RbLi2(BH4)3 (space group P6222, No. 180) was studied in DFT (r2SCAN), where its ρ equals 1.33 g/cm3.

Within r²SCAN+rVV10, the Ca-Mg-Sn compound Ca4MgSn3 (space group I4/mcm, No. 140) is found to have a ρ of 3.98 g/cm3, a ΔE vs. competing phases of 9 meV/atom, a cohesive energy per atom of 3.36 eV per atom and a DOS at the Fermi level of 0.84 per eV per atom.

holmium cobalt silicide (HoCoSi) (space group Pnma, No. 62) was studied in DFT-PBEsol, where its ρ equals 8.88 g/cm3 and its DOS at the Fermi level equals 0.52 per eV per atom.

Ruddlesden-Popper SrLa2Al2O7 was studied in DFT (r2SCAN), where its ρ equals 6.09 g/cm3, its ΔE vs. competing phases equals 5 meV/atom and its cohesive energy per atom equals 6.57 eV per atom.

Within DFT (r2SCAN), LaTiO2N (LTON) (space group I212121, No. 24) is found to have a ρ of 6.29 g/cm3, a ΔE vs. competing phases of -3 meV/atom and a cohesive energy per atom of 6.80 eV per atom.

Within DFT (r2SCAN), ordered HgS0.5Se0.5 (space group I-42d, No. 122) is found to have a ρ of 7.666 g/cm3, an a of 6.057 angstrom and a ⟨d⟩ from the Hg site to its 4 NNs of 2.623 angstrom.

Within DFT (r2SCAN), Li2CdSiTe4 (space group I-42m) is found to have a ρ of 4.51 g/cm3, a ΔE vs. competing phases of 4 meV/atom and a cohesive energy per atom of 2.87 eV per atom.

Within DFT (r2SCAN), a-Co62Cr20Si18 (remark: a learned potential made the glass; some cells are partly ordered) is found to have a mass density of 7.54 g/cm3.

Within DFT (r2SCAN), the Ru-Ir-Sn compound RuIrSn6 (space group P63/mmc, No. 194) is found to have a ρ of 7.97 g/cm3, a ΔE vs. competing phases of 212 meV/atom, a cohesive energy per atom of 4.10 eV per atom and a DOS at the Fermi level of 0.55 per eV per atom.

CdCr2SeS3 (space group Imm2, No. 44) was studied in DFT (r2SCAN), where its ρ equals 4.61 g/cm3, its ΔE vs. competing phases equals 8 meV/atom and its cohesive energy per atom equals 3.74 eV per atom.

Within r²SCAN+rVV10, melt-quenched amorphous Se74In17Sn9 (remark: a learned potential made the glass) is found to have a mass density of 5.124 g/cm3, a Young modulus of 24.167 GPa, a mean coordination number of 3.030, an average bond length of 2.620 angstrom and an energy of formation of -0.283 eV per atom.

Within DFT (r2SCAN), scandium tungsten nitride (Sc3WN5) (space group P1, No. 1) is found to have a ρ of 5.84 g/cm3 and a cohesive energy per atom of 6.41 eV per atom.

Within a learned potential, melt-quenched amorphous Se41.4As19Te18.6Sb12Si9 is found to have a mass density of 4.514 g/cm3, a number density (ρ_N) of 30.961 atoms/nm³ and a mean coordination number of 2.557.

amorphous Zr55Ti25Hf20 oxide was studied in r²SCAN+rVV10 (remark: a learned potential made the glass), where its mass density equals 5.955 g/cm3, its Young modulus equals 137 GPa, its mean cationic coordination number ⟨CN⟩ equals 6.33, its average bond length equals 2.086 angstrom and its energy of formation equals -3.59 eV per atom.

Within DFT (r2SCAN), the Sr-Ca-Cu-Al compound SrCaCu2Al (space group Imm2, No. 44) is found to have a ρ of 4.09 g/cm3, a cohesive energy per atom of 3.22 eV per atom and a DOS at the Fermi level of 0.489 per eV per atom.

Within r²SCAN+rVV10, melt-quenched amorphous Al2O3–HfO2–SiO2 (25.8 mol% Al2O3, 42.8 mol% HfO2, 31.4 mol% SiO2) (remark: a learned potential made the glass) is found to have a mass density of 5.21 g/cm3.